First-principles data

| formula | symmetry | functional | atomic volume [Å^3/atom] |
|---|---|---|---|
| PbGe5 | Imm2 | PBEsol | 25.5 |
| Pd2RhLa4 | Cm | r²SCAN | 28.1 |
| GaPd3 | I4/mmm | r²SCAN | 14.7 |
| K2CP2 | C2/m | HSE06 | 29.7 |